Simulation summary

According to r2SCAN+rVV10, In-Ga-O glass (cation ratio In:Ga = 52:48) (remark: a learned potential made the glass) has an electronic contribution to the dielectric constant of 4.08 and a static dielectric constant κ of 14.6.
According to r2SCAN+rVV10, Si₀.₆₅B₀.₂₆Al₀.₀₉Ox glass (remark: a learned potential made the glass) has an electronic contribution to the dielectric constant of 2.13 and a static dielectric constant κ of 3.94.
At the r2SCAN+rVV10 level, La₀.₃₈Ti₀.₃₃Zr₀.₂₉Ox glass (remark: a learned potential made the glass) shows an electronic contribution to the dielectric constant of 4.57 and a static dielectric constant κ of 24.6.
At the r2SCAN+rVV10 level, amorphous Si83Sr17 oxynitride with 67% N (remark: a learned potential made the glass) shows an electronic contribution to the dielectric constant of 3.44 and a static dielectric constant κ of 8.95.
According to r2SCAN+rVV10, Si₀.₅K₀.₃Zn₀.₂Ox glass (remark: a learned potential made the glass; the cells have voids) has an electronic contribution to the dielectric constant of 2.39 and a static dielectric constant κ of 6.61.
At the r2SCAN+rVV10 level, Na₂O-K₂O-BaO-P₂O₅ glass (18.4 mol% BaO, 16.2 mol% K₂O and 14.7 mol% Na₂O, balance P₂O₅) (remark: a learned potential made the glass) shows an electronic contribution to the dielectric constant of 2.35 and a static dielectric constant κ of 6.90.
At the r2SCAN+rVV10 level, amorphous Ta54Al29Ti17 oxide (remark: a learned potential made the glass) shows an electronic contribution to the dielectric constant of 3.99 and a static dielectric constant κ of 17.0.
At the r2SCAN+rVV10 level, amorphous Ge16Sb13Se71 (remark: a learned potential made the glass) shows an electronic contribution to the dielectric constant of 7.48 and a static dielectric constant κ of 11.7.
At the r2SCAN+rVV10 level, HfBaAlOx glass (Hf:Ba:Al = 79:12:9) (remark: a learned potential made the glass) shows an electronic contribution to the dielectric constant of 4.01 and a static dielectric constant κ of 17.3.
At the r2SCAN+rVV10 level, As–Se–S glass (45 at.% As, 21 at.% Se and 34 at.% S) (remark: a learned potential made the glass) shows an electronic contribution to the dielectric constant of 7.34 and a static dielectric constant κ of 10.5.
According to r2SCAN+rVV10, La₀.₅₉Nb₀.₄₁Ox glass (remark: a learned potential made the glass) has an electronic contribution to the dielectric constant of 4.28 and a static dielectric constant κ of 24.6.
At the r2SCAN+rVV10 level, amorphous Zn46Ga35Sn19 oxide (remark: a learned potential made the glass) shows an electronic contribution to the dielectric constant of 3.99 and a static dielectric constant κ of 13.9.